CFe₂MgNi (No. 123) was studied in r²SCAN, where its reflectance at 450 nm equals 40 %, its reflectance at 550 nm equals 41 %, its reflectance at 633 nm equals 50 % and its reflectance at 650 nm equals 50 %.
Ga4AlP5 (I-4m2) was studied in GFN1-xTB (tight binding), where its compression modulus equals 69 GPa.
Within r²SCAN+U, Eu2Cr2O7 (C2/m) is found to have a calculated band gap of 0.0 eV.
CuNi₃Sb₄Sr₂ (No. 115) was studied in r²SCAN, where its interband ε2 at 0.5 eV equals 53, its interband ε2 at 0.75 eV equals 37, its interband ε2 at 1 eV equals 24, its interband ε2 at 1.25 eV equals 14, its interband ε2 at 1.5 eV equals 11 and its interband ε2 at 2 eV equals 6.1.
Within r²SCAN, Ca₄PuS₅ (No. 139) is found to have a V/N of 23 Å^3/atom.
Within r²SCAN+rVV10, Ba₄OSb₂ (No. 11) is found to have a B/G ratio of 1.62, a speed of longitudinal sound waves of 2.93 km/s, a vt of 1.71 km/s, an average sound velocity of 1.89 km/s, a TD of 168 K and a theoretical minimum κL of 0.31 W/m·K.
amorphous aluminum silicon zirconium boron oxynitride (Si/(Al+Si+Zr+B) = 0.38, Zr/(Al+Si+Zr+B) = 0.1, B/(Al+Si+Zr+B) = 0.09, N/(N+O) = 0.16) was studied in r²SCAN+rVV10 (remark: a learned potential made the glass), where its specific mass equals 3.04 g/cm³.
Within the Bethe-Salpeter equation (on r²SCAN's bands), CsHgSb (C2/m) is found to have an Eb^BSE (lowest singlet exciton) of 0.203 eV and a singlet–triplet energy gap ΔEST of 8.8 meV.